{"formula": "hcp cadmium", "xc": "OFR2", "unit cell volume (2 atoms) [Å³]": 42.58}
{"formula": "Lu2Y2Ge3", "sg": "I2_13", "xc": "DFT (r2SCAN)", "unit cell volume [Å³]": 662.8, "number of formula units Z": 4}
{"formula": "zircon lutetium orthovanadate", "xc": "DFT (LDA)", "unit cell volume [Å³]": 292.7, "number of atoms in the cell": 24}
{"formula": "AuAg5Cl6", "sg": "R3", "xc": "DFT-PBE", "unit cell volume (hexagonal axes, 36 atoms) [Å³]": 983.0}
{"formula": "TaNbMo2O11", "sg": "R3m", "xc": "PET-OMat-S+D3(BJ) (machine-learned potential)", "unit cell volume (hexagonal axes) [Å³]": 712.2, "number of formula units Z": 3}
{"formula": "C13H14O3", "sg": "P-1", "xc": "r²SCAN+rVV10", "unit cell volume (Z = 2) [Å³]": 525.6}
{"formula": "Ta3WFe2", "sg": "P4/mmm", "xc": "DFT-PBEsol", "unit cell volume (Z = 1) [Å³]": 89.38}
{"formula": "RuRhAl2", "sg": "P4/mmm", "xc": "PET-OMat-S (machine-learned potential)", "unit cell volume (4 atoms) [Å³]": 54.08}